Na2Co(SeO4)2·2H2O (P-1), at 300 K; r2SCAN+U; cubic-to-harmonic force ratio in percent at classical thermal displacements 18; 4ph percentage of the scattering rate of heat-carrying modes 23
thiospinel CoRh2S4 (Fd-3m), at 300 K; DFT (r2SCAN); cubic-to-harmonic force ratio in percent at classical thermal displacements 16; 4ph percentage of the scattering rate of heat-carrying modes 4; percentage contribution of tunneling to thermal conductivity 1
CeVO4 (I41/amd), at 300 K; r2SCAN+U; cubic-to-harmonic force ratio in percent at classical thermal displacements 14; 4ph percentage of the scattering rate of heat-carrying modes 7; percentage contribution of tunneling to thermal conductivity 4
C38-type MnAlGe, at 300 K; DFT (r2SCAN); cubic-to-harmonic force ratio in percent at classical thermal displacements 16; 4ph percentage of the scattering rate of heat-carrying modes 5; percentage contribution of tunneling to thermal conductivity 1
Ag6TeO6 (R-3), at 300 K; DFT (r2SCAN); cubic-to-harmonic force ratio in percent at classical thermal displacements 19; 4ph percentage of the scattering rate of heat-carrying modes 20; percentage contribution of tunneling to thermal conductivity 34
BaLaAgTe2S (Cmcm), at 600 K; r2SCAN+rVV10; cubic-to-harmonic force ratio in percent at classical thermal displacements 29; 4ph percentage of the scattering rate of heat-carrying modes 16; percentage contribution of tunneling to thermal conductivity 14
FeTaO4 (Pbcn), at 600 K; r2SCAN+U; cubic-to-harmonic force ratio in percent at classical thermal displacements 20; 4ph percentage of the scattering rate of heat-carrying modes 9; percentage contribution of tunneling to thermal conductivity 24
CuP2 (P21/c), at 300 K; DFT (r2SCAN); cubic-to-harmonic force ratio in percent at classical thermal displacements 17; 4ph percentage of the scattering rate of heat-carrying modes 21; percentage contribution of tunneling to thermal conductivity 6
Ti3VN4 (Pm-3m), at 600 K; DFT (r2SCAN); cubic-to-harmonic force ratio in percent at classical thermal displacements 19; 4ph percentage of the scattering rate of heat-carrying modes 40; percentage contribution of tunneling to thermal conductivity 2
Cs3Ta(O2)4 (I-42m), at 300 K; DFT (r2SCAN); cubic-to-harmonic force ratio in percent at classical thermal displacements 20; 4ph percentage of the scattering rate of heat-carrying modes 21; percentage contribution of tunneling to thermal conductivity 29
HfZrS4 (C2/m), at 300 K; r2SCAN+rVV10; cubic-to-harmonic force ratio in percent at classical thermal displacements 16; 4ph percentage of the scattering rate of heat-carrying modes 9; percentage contribution of tunneling to thermal conductivity 2
Ca3AlP3 (Cmce), at 600 K; DFT (r2SCAN); cubic-to-harmonic force ratio in percent at classical thermal displacements 26; 4ph percentage of the scattering rate of heat-carrying modes 12; percentage contribution of tunneling to thermal conductivity 28